Computed values

Crystal & Method & Remark & Valence offset (film less substrate) [eV] & Conduction offset (film less substrate) [eV] & experiment \\
\hline
rhombohedral Al2O3(0001) with a MgO2H2(0001) overlayer & r2SCAN+rVV10 with HSE06 band edges & - & -1.83 & -3.48 & - \\
Si(111) with a Ge(111) overlayer & HSE & not checked against measurements & 0.83 & 0.41 & the interface of Ge with Si: valence band offset = 0.78 eV (Ge's edge is the higher, unstrained, derived from SiGe alloys assuming core levels as reference, spatially resolved EELS); the interface of Si with Ge: conduction band offset = 0.12 eV (Si's edge is the higher, 298 K, n-n heterojunction, Ge grown on cleaved Si, capacitance-voltage) \\
orthorhombic CaSnO3(001) with a PtO2(010) overlayer, coincidence cell 4 & r2SCAN+rVV10 with HSE06 band edges & - & 1.94 & -0.151 & - \\
R-3m Th3N4(01-15) on R-3 ZnSnF6(11-20) & r2SCAN+rVV10 with HSE06 band edges & - & 5.75 & 1.66 & - \\
CdP2(100) with an InP(110) overlayer & r2SCAN+rVV10 with HSE06 band edges & - & -0.0456 & -0.781 & - \\
MoSe2(0001) with an InPO4(001) overlayer & r2SCAN+rVV10 with HSE06 band edges & - & -0.606 & 2.52 & - \\
Pnma CaSnO3(001) on P-4m2 AlInAs2(100) [zincblende (110)] & r2SCAN+rVV10 with HSE06 band edges & - & -3.45 & -0.643 & - \\
I41/a NbO2(100) on P63/mmc MoSe2(0001) & r2SCAN+rVV10 with HSE06 band edges & - & 0.11 & 0.22 & - \\
Mg3NF3(100) with a MgSe(100) overlayer & r2SCAN+rVV10 with HSE06 band edges & - & 1.20 & -1.74 & - \\
ScAl3N4(010) [wurtzite (11-20)] with a cubic CdS(110) overlayer & r2SCAN+rVV10 with HSE06 band edges & - & 0.402 & -2.53 & - \\
NaMgF3(001) with a SiC(110) (F-43m) overlayer & r2SCAN+rVV10 with HSE06 band edges & - & 6.13 & -1.25 & - \\
cubic CdSe(110) with a CuPN2(101) overlayer & r2SCAN+rVV10 with HSE06 band edges & - & -0.19 & 1.71 & - \\